Calculated properties

r²SCAN run on orthorhombic Cs2WSe2S2 (space group No. 62) finished: formation energy = -1.14 eV/atom
r²SCAN+SOC run on monoclinic In2S5 (space group No. 9) finished: undoped conductivity over relaxation time (best conducting, 900 K) = 0.0012 ×10¹⁸ per Ω m s, undoped conductivity over relaxation time (second, 900 K) = 0.0012 ×10¹⁸ per Ω m s, undoped conductivity over relaxation time (third, 900 K) = 0.0010 ×10¹⁸ per Ω m s
r²SCAN run on tetragonal La2Pt4Al3Si (space group No. 115) finished: unscreened plasma energy of free electrons = 4.15 eV, least unscreened plasma energy over polarisations = 2.07 eV, plasmonic quality −ε1/ε2 at 633 nm = 0.38, sunlight absorbed by an opaque piece = 40 %, daylight through a 10 nm film = 35 %, mean interband ε2 from 800 to 2500 nm = 39
HSE06+SOC run on tetragonal CuGaCl4 (space group No. 112), electrons in the conduction band finished: Seebeck coefficient at 300 K (doping 1e+18 per cm³) = -403 μV/K, Seebeck coefficient at 300 K (doping 1e+19 per cm³) = -212 μV/K, Seebeck coefficient at 300 K (doping 1e+20 per cm³) = -68 μV/K
r²SCAN run on zinc-blende ZnSe (space group F-43m), Cl on Se's site next to a vacancy of Se (remark: the host may rearrange around Cl_Se–v_Se(0); the host may rearrange around Cl_Se–v_Se(-1)) finished: metastable transition level above valence band (0/-1) = 1.53 eV
a dielectric-dependent hybrid+SOC run on BiAlO3/CaHf0.25Ti0.75O3 interface, pseudomorphic on BiAlO3(001) (remark: this method failed a lab check: barrier for electrons) finished: electron barrier from the first layer into the second = 0.084 eV
HSE06 run on AgPd(SO4)2 (space group P-1) finished: sizes of the largest moments within atomic spheres (Pd) = 0.63 μB
r²SCAN+rVV10 run on Rb8PaO6 (space group R-3) finished: daylight through a 10 nm film = 86 %, width of hyperbolic range = 0.62 eV, mean interband ε2 from 800 to 2500 nm = 0.09
PBEsol+DMFT run on monoclinic Fe2NiPdTe8 (space group No. 12), at the lattice parameters of Fe2PdPtTe8 finished: largest lasting moment of a d shell in the paramagnet = 0.812 μB, largest instantaneous moment of a d shell = 1.795 μB, mass enhancement of the quasiparticles = 1.590
HSE06 run on tetragonal ordered Mg0.25Cd0.25Zn0.5Te (space group No. 121), missing magnesium atom (remark: further charges may be stable) finished: transition level above valence band (+2/0) = 0.22 eV, transition level below conduction band (+2/0) = 2.02 eV, transition level above valence band (0/-2) = 0.71 eV, transition level below conduction band (0/-2) = 1.53 eV
r²SCAN run on orthorhombic NiPd3Sb2 (space group No. 72) finished: electrons per atom (filled shells, Sb 5p) = 3.3, band centre from the Fermi level (filled shells, Sb 5p) = -4.26 eV
r²SCAN run on cubic Rh2MnPb (space group No. 225) finished: formation energy = -0.28 eV/atom